{"formula": "Hg2ZnTe3", "sg": "Cc", "case": "Li on Zn's site", "xc": "hybrid DFT (HSE06)", "transition level above valence band (0/-1) [eV]": 0.01, "transition level below conduction band (0/-1) [eV]": 0.65}
{"formula": "LiVO5Te", "sg": "P2_12_12_1", "xc": "DFT (r2SCAN)", "highest phonon frequency [cm-1]": 962, "highest longitudinal phonon frequency at gamma [cm-1]": 962, "mean phonon frequency [cm-1]": 381, "Debye temperature of the mean phonon frequency [K]": 732, "widest phonon gap [cm-1]": 70, "zero point energy [meV/atom]": 70.9}
{"formula": "roquesite (InCuS2)", "case": "interstitial In (In_{i}), under the most favorable growth conditions for the defect", "xc": "r²SCAN with HSE06 band edges", "formation energy with Fermi level at valence band top (charge +2) [eV]": 1.66, "formation energy with Fermi level at valence band top (charge +1) [eV]": 2.40, "formation energy with Fermi level at valence band top (charge 0) [eV]": 3.58}
{"formula": "Ru4OsCrTa6", "sg": "Immm", "xc": "DFT (PBEsol)", "density of states within about 0.4 eV of the Fermi level [states/eV per atom]": 0.877}
{"formula": "Sr4Sb3", "sg": "I-43d", "xc": "r²SCAN+rVV10", "bulk modulus [GPa]": 36}
{"formula": "NbYO4", "sg": "Cmc2_1", "case": "with the lattice vectors of LaNbO4", "xc": "DFT (r2SCAN)", "mean distance to the nearest neighbour [Å]": 2.008, "mean distance from the Y site to its 9 nearest neighbours [Å]": 2.594}
{"formula": "C10H10Br2O2", "sg": "Cc", "xc": "r²SCAN+rVV10", "nearest neighbours (C–H) [Å]": 1.09, "nearest neighbours (C–O) [Å]": 1.22, "nearest neighbours (C–C) [Å]": 1.34, "nearest neighbours (C–Br) [Å]": 1.88}
{"formula": "wurtzite-stannite CdCu2GeSe4", "xc": "r²SCAN+rVV10", "net magnetic moment [μB/atom]": 0.00}
{"formula": "UIn2O6", "sg": "P321", "xc": "DFT (r2SCAN)", "net magnetic moment [μB/atom]": 0.00}
{"formula": "UO3", "sg": "C2/c", "case": "(10-1) face", "xc": "DFT (r2SCAN)", "surface energy [J/m2]": 0.44}
{"formula": "orthorhombic ZnSiN2", "case": "-1% (001) biaxial strain", "xc": "r²SCAN+D3(BJ)", "static dielectric constant": 9.0}
{"formula": "spinel Sc2ZnSe4", "xc": "DFT (r2SCAN)", "volume [Å³/atom]": 23.8}